Calculated properties

crystal & space group & system & theory & result \\
\hline
GdBi2O4Cl & P4/mmm & - & r²SCAN & antiferromagnetic transition temperature 0.88 K; magnetic transition temperature from mean-field theory (MFT) 2.3 K; θ_CW -4.1 K; width of the magnon spectrum 0.17 meV; maximum spin wave speed c_max 0.063 km s⁻¹; slowest spin-wave velocity v_sw 0.02 km s⁻¹ \\
CaLaMg2Co intermetallic & P4/mmm & - & r²SCAN & single-crystal elastic constant C11 75.1 GPa; single-crystal elastic constant C12 6.4 GPa; single-crystal elastic constant C13 14.9 GPa; single-crystal elastic constant C33 107 GPa; single-crystal elastic constant C44 20.6 GPa; single-crystal elastic constant C66 12.5 GPa \\
K3Cl2I & P-3m1 & - & r²SCAN & m_h* (harmonic average over directions) 1.322 m₀ \\
osmium aluminum silicide (Os3AlSi2) & P4/mmm & 189Os Mössbauer spectrum & r²SCAN & site-averaged isomer shift δ_IS referenced to a ¹⁸⁹Ir source 0.61 mm/s \\